Computed values

## monoclinic ZrO$_2$, C$_{\mathrm{i}}$ migration, doubly negative
HSE06 hybrid DFT results
(1 0 0) in-plane migration barrier: 1.99 eV

## HfO2 in P21/c, C migration by the interstitial mechanism, monoclinic, charge -2
HSE06 hybrid DFT results
(1 0 0) in-plane migration barrier: 2.12 eV

## zinc-blende GaAs, Zr$_{\mathrm{i}}$ migration, doubly positive, unpaired electrons: 2
r2SCAN meta-GGA results
remark: The search reached its limit of time before it had tried every likely hop, so a lower path is likelier than usual; If the spin changes on the way, to 0 unpaired electrons, the barrier in r2SCAN could be as low as 1.20 eV; If the spin changes on the way, to 0 unpaired electrons, the barrier in HSE06 could be as low as 1.32 eV
migration energy for three-dimensional diffusion: 1.81 eV

## orthorhombic perovskite TiCaO$_3$, O diffusion via vacancies, ion charge: -2, path: the easiest
r2SCAN on a learned potential's paths results
migration energy barrier: 0.40 eV

## BN, Sn migration by the interstitial mechanism, zinc-blende, charge +2
HSE06 hybrid DFT results
remark: this method missed its lab check
migration energy for three-dimensional diffusion: 7.04 eV

## ordered zinc-blende In$_{0.5}$Ga$_{0.5}$As, C$_{\mathrm{i}}$ migration, doubly positive
RPA+ on HSE06's orbitals results
remark: The program warned of gap_may_close
activation energy for migration in the (0 0 1) plane: 0.89 eV

## bixbyite In$_2$O$_3$, Cl$_{\mathrm{i}}$ migration, singly positive
RPA+ on r2SCAN's orbitals results
remark: this method missed its lab check
migration energy for three-dimensional diffusion: 1.54 eV

## bcc Ta, Zn–vacancy pair moving on the Ta sublattice
r2SCAN meta-GGA results
migration barrier in all three dimensions: 0.95 eV
highest TS energy among impurity hops: 0.87 eV
activation energy of diffusion: 3.64 eV
vacancy formation energy (VFE): 3.05 eV
binding energy between a solute atom and a vacancy (positive if favourable): 0.35 eV

## InP, Pd migration by the interstitial mechanism, zinc-blende, charge 0
RPA+ on HSE06's orbitals results
migration energy for three-dimensional diffusion: 0.55 eV

## rutile SnO$_2$, Si–vacancy pair moving on the Sn sublattice, net charge -4
RPA+ on HSE06's orbitals results
remark: r2SCAN's value in the smaller cell, where this and the later corrections are taken, differs from the larger cell's by 0.28 eV; this method missed its lab check
diffusion barrier along [0 0 1]: 2.19 eV

## θ-Al$_2$O$_3$, Mo$_{\mathrm{i}}$ migration, doubly positive, unpaired electrons: 2
r2SCAN meta-GGA results
remark: this method missed its lab check
diffusion barrier along [0 1 0]: 0.83 eV

## zinc-blende AlAs, He$_{\mathrm{i}}$ migration, net charge 0
r2SCAN meta-GGA results
migration barrier in all three dimensions: 0.74 eV

## β-Ga$_2$O$_3$, N–vacancy pair moving on the O sublattice, singly positive
HSE06 hybrid DFT results
remark: this method missed its lab check
diffusion barrier along [0 1 0]: 2.40 eV

## CsCl-type CsCl, Cl diffusion via vacancies, singly positive
RPA+ on HSE06's orbitals results
remark: not checked against measurements
activation energy for one nearest-neighbor hop (4.14 Å): 0.35 eV

## orthorhombic Si$_2$N$_2$O, Au$_{\mathrm{i}}$ migration, singly positive
HSE06 hybrid DFT results
migration energy barrier along the [0 0 1] direction: 0.54 eV

## β-Si$_3$N$_4$, Br$_{\mathrm{i}}$ migration, singly positive
RPA+ on HSE06's orbitals results
remark: this method missed its lab check
diffusion barrier along [0 0 1]: 0.31 eV

## rutile GeO$_2$, Al–vacancy pair moving on the Ge sublattice, net charge -5
RPA+ on HSE06's orbitals results
remark: The guest and the vacancy have formal charges of one sign, so they may repel, and be kept together only by the definition; this method missed its lab check
diffusion barrier along [1 $\bar{1}$ 0]: 2.69 eV

## Zn3BeS4 in I-42m, Zn migration by the vacancy mechanism, charge: 2, path: the easiest
HSE06 on a learned potential's paths results
migration energy barrier: 1.08 eV

## SnO in P4/nmm, V migration by the interstitial mechanism, tetragonal, charge +2, unpaired electrons: 3
r2SCAN meta-GGA results
(0 0 1) in-plane migration barrier: 1.46 eV
upper-bound estimate of the three-dimensional migration energy barrier: 1.74 eV

## wurtzite BeO, Ti$_{\mathrm{i}}$ migration, doubly positive, unpaired electrons: 2
r2SCAN meta-GGA results
remark: this method missed its lab check
activation energy for migration in the (0 0 1) plane: 1.21 eV

## orthorhombic YF$_3$, Ru$_{\mathrm{i}}$ migration, singly positive, unpaired electrons: 1
HSE06 hybrid DFT results
migration energy barrier along the [0 1 0] direction: 1.54 eV

## Ca3Ga2O6 in I4/mmm, Ca migration by the interstitial mechanism, charge: 2, path: the easiest
r2SCAN on a learned potential's paths results
migration energy barrier: 0.52 eV

## GaP, B migration by the interstitial mechanism, zinc-blende, charge -1
HSE06 hybrid DFT results
migration energy for three-dimensional diffusion: 0.91 eV

## rutile MgF$_2$, F$_{\mathrm{i}}$ migration, ion charge: -1, path: the easiest
HSE06 on a learned potential's paths results
migration energy barrier: 0.00 eV

## rock-salt MgO, Cl–vacancy pair moving on the O sublattice, singly positive
RPA+ on HSE06's orbitals results
remark: At the highest saddle the closed shell isn't the lowest electronic state; this method missed its lab check
migration energy for three-dimensional diffusion: 4.88 eV

## A15 Cr$_3$Ge, Cr diffusion via vacancies, path: the easiest
r2SCAN on a learned potential's paths results
migration energy barrier: 0.99 eV

## Sn$_2$Mn in I4/mcm, Mn diffusion via vacancies, path: the easiest
r2SCAN on a learned potential's paths results
migration energy barrier: 0.94 eV

## diamond-cubic Si, interstitial vanadium diffusion, net charge 0, unpaired electrons: 1
r2SCAN meta-GGA results
remark: If the spin changes on the way, to 5 unpaired electrons, the barrier in r2SCAN could be as low as 1.18 eV; In HSE06 the form with 5 unpaired electrons is 0.09 eV lower, and its own barrier is 1.00 eV; If the spin changes on the way, to 3 unpaired electrons, the barrier in r2SCAN could be as low as 1.38 eV; If the spin changes on the way, to 3 unpaired electrons, the barrier in HSE06 could be as low as 1.12 eV
migration energy for three-dimensional diffusion: 1.61 eV

## rhombohedral AlLaO$_3$, C$_{\mathrm{i}}$ migration, net charge +4
HSE06 hybrid DFT results
(0 0 1) in-plane migration barrier: 1.85 eV

## Y2O3, H migration by the interstitial mechanism, bixbyite, charge +1
HSE06 hybrid DFT results
remark: this method missed its lab check
migration energy for three-dimensional diffusion: 0.94 eV

## rutile TiO$_2$, Ca$_{\mathrm{i}}$ migration, doubly positive
r2SCAN meta-GGA results
remark: The test that the top is a first-order saddle didn't settle; this method missed its lab check
diffusion barrier along [0 0 1]: 1.29 eV

## ordered zinc-blende Si$_{0.5}$Ge$_{0.5}$, Br$_{\mathrm{i}}$ migration, singly positive
RPA+ on r2SCAN's orbitals results
remark: At the highest saddle the closed shell isn't the lowest electronic state; r2SCAN's gap at that k-point is only 0.34 eV in one structure, and the RPA is unsure at small gaps; not checked against measurements
migration energy for three-dimensional diffusion: 1.81 eV